DFT results

When chalcopyrite BeGeN2 (at 600 K) is calculated with r2SCAN, the frequency below which heat is carried (50%) is 122 cm-1 and the frequency below which heat is carried (90%) is 269 cm-1.

When Co1 Ni1 O6 Te2 [C2, no. 5] (at 600 K) is calculated with r2SCAN+U, the frequency below which heat is carried (50%) is 42 cm-1 and the frequency below which heat is carried (90%) is 242 cm-1.

We ran r2SCAN on Y2MoO6 [C2/c] (at 600 K) and found that its frequency below which heat is carried (50%) is 62 cm-1 and its frequency below which heat is carried (90%) is 300 cm-1.

When Al1 Cu1 In4 Se8 [P-42m, no. 111] (at 600 K) is calculated with r2SCAN+rVV10, the frequency below which heat is carried (50%) is 28 cm-1 and the frequency below which heat is carried (90%) is 61 cm-1.

When Ge1 Mg2 S4 [I-42m, no. 121] (at 300 K) is calculated with r2SCAN, the frequency below which heat is carried (50%) is 52 cm-1 and the frequency below which heat is carried (90%) is 150 cm-1.

When Sc2 Te3 [C2/m, no. 12] (at 300 K) is calculated with r2SCAN+rVV10, the frequency below which heat is carried (50%) is 38 cm-1 and the frequency below which heat is carried (90%) is 102 cm-1.

When double perovskite Ca2GaNbO6 (at 300 K) is calculated with r2SCAN, the frequency below which heat is carried (50%) is 88 cm-1 and the frequency below which heat is carried (90%) is 238 cm-1.

We ran r2SCAN+rVV10 on Cr1 Ga2 S4 [P-1, no. 2] (at 300 K) and found that its frequency below which heat is carried (50%) is 67 cm-1 and its frequency below which heat is carried (90%) is 122 cm-1.

We ran r2SCAN on perovskite YGaO3 [Pnma] (at 300 K) and found that its frequency below which heat is carried (50%) is 77 cm-1 and its frequency below which heat is carried (90%) is 226 cm-1.

When Ba1 Ge1 S4 Si1 [P21/m, no. 11] (at 300 K) is calculated with r2SCAN+rVV10, the frequency below which heat is carried (50%) is 33 cm-1 and the frequency below which heat is carried (90%) is 109 cm-1.

When Se3 Zr1 [P21/m, no. 11] (at 300 K) is calculated with r2SCAN+rVV10, the frequency below which heat is carried (50%) is 45 cm-1 and the frequency below which heat is carried (90%) is 96 cm-1.

We ran r2SCAN+U on Fe1 O6 Sb1 Zn2 [R3, no. 146] (at 600 K) and found that its frequency below which heat is carried (50%) is 64 cm-1 and its frequency below which heat is carried (90%) is 200 cm-1.